Task: estimate the r2SCAN+rVV10 result for Th2SnSe5 (Amm2, #38).
Answer: total spin moment per formula unit 0.00 μB